First-principles data

| Crystal | Space group | Case | Functional | Remark | Result |
|---|---|---|---|---|---|
| TaScS4 | P2/m | conduction electrons | r2SCAN with spin–orbit coupling | The undoped crystal's own electrons and holes change the coefficient by 10 μV/K or more up to 10¹⁹ per cm³ at 600 K and up to 10²⁰ at 900 K, and the second set's often at heavier doping and lower temperature too. Those values hang on the gap, and on giving electrons and holes the same relaxation time. r2SCAN usually makes a gap too narrow. HSE06 gives these bands a gap of 0.70 eV | highest power factor over relaxation time (300 K) 23 ×10¹⁰ W/(m K² s); highest power factor over relaxation time (600 K) 46 ×10¹⁰ W/(m K² s); highest power factor over relaxation time (900 K) 58 ×10¹⁰ W/(m K² s) |
| TiC2O6 | P21/c | hole-type charge carriers | HSE06 with spin–orbit coupling | - | highest power factor over relaxation time (300 K) 16 ×10¹⁰ W/(m K² s); highest power factor over relaxation time (600 K) 26 ×10¹⁰ W/(m K² s) |
| Cu2B2SeS3 | C2 | hole-type charge carriers | HSE06 with spin–orbit coupling | - | highest power factor over relaxation time (300 K) 11 ×10¹⁰ W/(m K² s); highest power factor over relaxation time (600 K) 36 ×10¹⁰ W/(m K² s); highest power factor over relaxation time (900 K) 55 ×10¹⁰ W/(m K² s) |
| orthorhombic YLaO3 | Pnma | conduction electrons | r2SCAN with spin–orbit coupling | - | highest power factor over relaxation time (300 K) 8.0 ×10¹⁰ W/(m K² s); highest power factor over relaxation time (600 K) 16 ×10¹⁰ W/(m K² s); highest power factor over relaxation time (900 K) 16 ×10¹⁰ W/(m K² s) |
| AlMgON | Pca21 | conduction electrons | HSE06 with spin–orbit coupling | - | highest power factor over relaxation time (300 K) 2.4 ×10¹⁰ W/(m K² s); highest power factor over relaxation time (600 K) 6.6 ×10¹⁰ W/(m K² s); highest power factor over relaxation time (900 K) 12 ×10¹⁰ W/(m K² s) |
| HgGeSe | Pmn21 | conduction electrons | r2SCAN with spin–orbit coupling | The undoped crystal's own electrons and holes change the coefficient by 10 μV/K or more up to 10¹⁹ per cm³ at 600 K and up to 10¹⁹ at 900 K, and the second set's often at heavier doping and lower temperature too. Those values hang on the gap, and on giving electrons and holes the same relaxation time. r2SCAN usually makes a gap too narrow. HSE06 gives these bands a gap of 0.45 eV | highest power factor over relaxation time (300 K) 9.2 ×10¹⁰ W/(m K² s); highest power factor over relaxation time (600 K) 33 ×10¹⁰ W/(m K² s); highest power factor over relaxation time (900 K) 63 ×10¹⁰ W/(m K² s) |
| Cd4MgS5 | I-4 | hole-type charge carriers | r2SCAN with spin–orbit coupling | - | highest power factor over relaxation time (300 K) 18 ×10¹⁰ W/(m K² s); highest power factor over relaxation time (600 K) 48 ×10¹⁰ W/(m K² s); highest power factor over relaxation time (900 K) 71 ×10¹⁰ W/(m K² s) |
| InTe | R-3m | holes | HSE06 with spin–orbit coupling | - | highest power factor over relaxation time (300 K) 3.4 ×10¹⁰ W/(m K² s); highest power factor over relaxation time (600 K) 8.9 ×10¹⁰ W/(m K² s); highest power factor over relaxation time (900 K) 15 ×10¹⁰ W/(m K² s) |
| hexagonal Pd2Si | - | hole-type charge carriers | r2SCAN with spin–orbit coupling | The undoped crystal's own electrons and holes change the coefficient by 10 μV/K or more up to 10²¹ per cm³ at 300 K, up to 10²¹ at 600 K and up to 10²¹ at 900 K, and the second set's often at heavier doping and lower temperature too. Those values hang on the overlap, and on giving electrons and holes the same relaxation time. HSE06 gives these bands no gap | highest power factor over relaxation time (300 K) 1.1 ×10¹⁰ W/(m K² s); highest power factor over relaxation time (600 K) 4.5 ×10¹⁰ W/(m K² s); highest power factor over relaxation time (900 K) 9.5 ×10¹⁰ W/(m K² s) |
| HfMgN2 | R-3m | hole-type charge carriers | r2SCAN with spin–orbit coupling | - | highest power factor over relaxation time (300 K) 16 ×10¹⁰ W/(m K² s); highest power factor over relaxation time (600 K) 47 ×10¹⁰ W/(m K² s); highest power factor over relaxation time (900 K) 79 ×10¹⁰ W/(m K² s) |
| CaTe3O8 | C2/c | hole-type charge carriers | HSE06 with spin–orbit coupling | - | highest power factor over relaxation time (300 K) 27 ×10¹⁰ W/(m K² s); highest power factor over relaxation time (600 K) 40 ×10¹⁰ W/(m K² s); highest power factor over relaxation time (900 K) 47 ×10¹⁰ W/(m K² s) |
| Ba3Se2S | P-3m1 | electrons | HSE06 with spin–orbit coupling | - | highest power factor over relaxation time (300 K) 10 ×10¹⁰ W/(m K² s); highest power factor over relaxation time (600 K) 29 ×10¹⁰ W/(m K² s); highest power factor over relaxation time (900 K) 52 ×10¹⁰ W/(m K² s) |
| BiAgTe2 | R-3m | hole-type charge carriers | HSE06 with spin–orbit coupling | - | highest power factor over relaxation time (300 K) 51 ×10¹⁰ W/(m K² s); highest power factor over relaxation time (600 K) 130 ×10¹⁰ W/(m K² s); highest power factor over relaxation time (900 K) 190 ×10¹⁰ W/(m K² s) |
| ZnBi2O4 | C2/m | conduction electrons | r2SCAN with spin–orbit coupling | - | highest power factor over relaxation time (300 K) 7.2 ×10¹⁰ W/(m K² s); highest power factor over relaxation time (600 K) 16 ×10¹⁰ W/(m K² s); highest power factor over relaxation time (900 K) 26 ×10¹⁰ W/(m K² s) |
| TeSe2 | P-3m1 | electrons | HSE06 with spin–orbit coupling | - | highest power factor over relaxation time (with a coefficient of at least 100 microvolt per K, 300 K) 1.1 ×10¹⁰ W/(m K² s); highest power factor over relaxation time (with a coefficient of at least 100 microvolt per K, 600 K) 4.1 ×10¹⁰ W/(m K² s) |
| AlN | F-43m | hole-type charge carriers | HSE06 with spin–orbit coupling | - | highest power factor over relaxation time (300 K) 47 ×10¹⁰ W/(m K² s); highest power factor over relaxation time (600 K) 98 ×10¹⁰ W/(m K² s); highest power factor over relaxation time (900 K) 140 ×10¹⁰ W/(m K² s) |